DFT results

B1 ZrN, uniaxial [001] strain of +1.5% / optB88-vdW / lowest optical phonon at the zone centre (negative if imaginary) 439.1 cm⁻¹
TiSiC2 (R3m) / r²SCAN / calculated smallest direct gap 0.321 eV
WO2Br2 (Cc) / r²SCAN+D4 / density 5.56 g/cm³ / energy above competing phases -32 meV/atom
Na2Be2AsP (P4mm) / r²SCAN / density 2.86 g/cm³ / energy above competing phases 30 meV/atom / cohesive energy 3.20 eV/atom
barium iridium hydride (Ba3Ir2H12) (P-3m1) / r²SCAN / volume 13.6 Å³ per atom
hafnium germanide (HfGe) (Cmcm) / r²SCAN / energy of formation -0.66 eV per atom
Ir-Ga-Sn compound Ir3Ga2Sn2 (I4/mmm) / r²SCAN / shear modulus 44 GPa / Young's modulus 117 GPa
nickel manganese fluoride (NiMn2F6) (P42/mnm) / r²SCAN+U / largest atomic moment 4.25 μB / magnetisation 0.00 T / lead of parallel spins over the best other order -25 meV per magnetic atom
GaBAs2 (R3m), ε_biax = -0.75% in the (0001) plane / LAK / energy relative to the unstrained cell 1.393 meV/atom / mean in-plane stress, positive in tension -1.606 GPa
AlSeI (Pmn21) / r²SCAN+rVV10 / energy of formation -0.89 eV per atom
CaSiP (Pnma) / LAK / density 2.35 g/cm³ / energy above competing phases 193 meV/atom / states at Fermi level 0.18 per eV per atom
vanadium oxide (V2O5) (C2/m) / r²SCAN+rVV10 / lowest optical vibration 156 cm⁻¹ / highest vibration at Γ, with the longitudinal shift 1103 cm⁻¹
akimotoite (MgSiO3) (R-3) / GGA-PBEsol / lowest optical phonon at the zone centre (negative if imaginary) 282.5 cm⁻¹ / mean lattice thermal conductivity at 300 K 23.81 W/(m K) / lattice thermal conductivity across the c axis at 300 K 26.20 W/(m K) / lattice thermal conductivity along the c axis at 300 K 19.04 W/(m K) / mean lattice thermal conductivity at 300 K with a single isotope of each element 24.27 W/(m K) [expt.: MgSiO3 (enstatite, Pbca): thermal conductivity = 4.47 W/(m K) (293 K), thermal conductivity = 4.5 W/(m K) (298 K, average of literature measurements, mostly 20-35 C)]
PtNiSe2, sheet, two layers, turned 180°, Se over Se / DFT-LDA / density of states within about 0.2 eV of the Fermi level 0.518 states/eV per atom
AlGaAs2 with a thickness of 1 µm and a doping concentration of 1 × 10¹⁵ cm⁻³ / VASP (PBE) / breakdown voltage 33.0 V / log10 of the tunnelling current at breakdown -9.02 A/cm² / electrons' ionisation threshold 2.54 eV
trigonal Mg3Bi2 / r²SCAN / energy of formation -0.32 eV per atom [expt.: formation enthalpy = -126.8 kJ/mol]
rock-salt LiCl, +3.6% (001) biaxial strain, out-of-plane dimension fixed / GGA-PBEsol / calculated smallest direct gap 5.939 eV [expt.: unstrained LiCl (NaCl structure, Fm-3m): band gap = 9.4 eV]
Pd2SBr2 (I41/amd) / GGA-PBEsol / density 4.68 g/cm³
potassium chromium oxide (K2CrO3) (Cmcm) / r²SCAN+U / density 2.75 g/cm³
α-Ti (P63/mmc) / GGA-PBE / bulk modulus 112 GPa [expt.: bulk modulus = 105.1 GPa (300 K)]
Li2ZnSiS4 (I-42m) / r²SCAN / volume 19.1 Å³ per atom
normal spinel MgAl2O4 / GGA-PBEsol / calculated band gap 5.21 eV
ScNi2B2C (I4/mmm) / r²SCAN / density 5.43 g/cm³ / energy above competing phases -8 meV/atom / cohesive energy 6.09 eV/atom / states at Fermi level 0.54 per eV per atom
Gd2Pd5S8 (P-4m2) / r²SCAN / energy of formation -1.07 eV per atom
Pb4OF6 (P-43m) / r²SCAN / energy above competing phases 28 meV/atom
indium gallium nitride (InGaN2) (P-4m2) / GGA-PBEsol / lattice constant a 3.339 Å / lattice constant c 4.786 Å / density 6.616 g/cm³ / mean distance to the nearest neighbour 2.015 Å / shortest distance from Ga to its first shell of neighbours 1.974 Å / longest distance from Ga to its first shell of neighbours 1.974 Å
Na4Al3Ti3O12Cl (P-43n) / r²SCAN / net moment 0.00 μB per atom
vacancy-ordered double perovskite Cs2HfI6 / GGA-PBEsol / lowest optical phonon at the zone centre (negative if imaginary) 14.59 cm⁻¹
NbVMo (I4mm) / r²SCAN / volume 15.6 Å³ per atom
iron platinum germanide (FePtGe2) (Pmn21) / r²SCAN / largest atomic moment 2.48 μB / magnetisation 0.00 T / size of the spin polarisation at Fermi level 0.0 % / lead of parallel spins over the best other order -51.4 meV per magnetic atom
GaB3P4 (P-43m) / PET-OMat-S (machine-learned potential) / mean lattice thermal conductivity at 300 K 78.29 W/(m K) / mean lattice thermal conductivity at 300 K with a single isotope of each element 85.51 W/(m K)
gadolinium arsenide (GdAs) (Fm-3m) / r²SCAN+rVV10 / bulk modulus 80 GPa